Calculations on Sc2RuAg2 in I4/mmm with PBEsol yield a unit cell volume (10 atoms) of 172.1 Å³.

Calculations on RbK2CoH6 in Fm-3m with r2SCAN yield a unit cell volume of 572.4 Å³, a number of formula units Z of 4 and a volume per atom of 14.31 Å³.

With r2SCAN, we obtain for Ti4Zn2O in C2/m a unit cell volume of 198.2 Å³ and a number of formula units Z of 2.

With HSE06, we obtain for CaOsPtSi2 in #119 a unit cell volume of 168.2 Å³ and a number of atoms in the cell of 10.

With r2SCAN, we obtain for LuNiSn in #62 a unit cell volume (12 atoms) of 230.3 Å³ and a volume per atom of 19.19 Å³.

With MS0, we obtain for Ta8Al in #139 a unit cell volume (18 atoms) of 312.6 Å³.

Calculations on VPd12 in #204 with r2SCAN yield a unit cell volume of 395.7 Å³ and a number of atoms in the cell of 26.

With r2SCAN+D3(BJ), we obtain for PbMg3S2Se2 in #65 a unit cell volume of 337.2 Å³ and a number of atoms in the cell of 16.

With r2SCAN, we obtain for TiIn2Sn in #51 a unit cell volume of 730.6 Å³ and a number of atoms in the cell of 32.

With PBEsol, we obtain for KTaO3 in #38 a unit cell volume (Z = 2) of 126.6 Å³.

With r2SCAN+rVV10, we obtain for CuZn2(BC4N4)3(CN)4 in Cm a unit cell volume of 1150 Å³ and a number of formula units Z of 2.

With MACE-MPA-0 (machine-learned potential), we obtain for α-PbO2-type SnO2 in Pbcn a unit cell volume (Z = 4) of 147.4 Å³.

Calculations on orthorhombic SrHfO3 in #62 with r2SCAN yield a unit cell volume of 273.1 Å³ and a number of atoms in the cell of 20.

Calculations on SrAuP in #71 with PBEsol yield a unit cell volume of 269.9 Å³ and a number of atoms in the cell of 12.

Calculations on B6N2P2SbAs in #1 with r2SCAN yield a unit cell volume of 143.1 Å³ and a number of formula units Z of 1.

With PBE, we obtain for cubic HfO2 in Fm-3m a unit cell volume (Z = 4) of 130.5 Å³ and a volume per atom of 10.88 Å³.

With PBEsol, we obtain for NbWSe4 in #65 a unit cell volume of 260.4 Å³ and a number of atoms in the cell of 12.

Calculations on Sc8RhZn2 in #12 with r2SCAN yield a unit cell volume of 461.1 Å³ and a number of formula units Z of 2.

With r2SCAN, we obtain for CsAsO3 in #64 a unit cell volume of 1815 Å³ and a number of atoms in the cell of 80.

With HSE06, we obtain for SrGe8 in #164 a unit cell volume (Z = 1) of 215.4 Å³ and a volume per atom of 23.93 Å³.

Calculations on GeS in #160 with PET-OMat-S (machine-learned potential) yield a unit cell volume (hexagonal axes, 6 atoms) of 126.8 Å³.

Calculations on La2NI2Cl in #72 with r2SCAN yield a unit cell volume (24 atoms) of 734.6 Å³ and a volume per atom of 30.61 Å³.

Calculations on PbNb2O6 in #12 with SOGGA yield a unit cell volume (18 atoms) of 262.4 Å³ and a volume per atom of 14.58 Å³.

Calculations on Hf2ZrTiO8 in #82 with PET-OMat-S (machine-learned potential) yield a unit cell volume of 267.3 Å³, a number of formula units Z of 2 and a volume per atom of 11.14 Å³.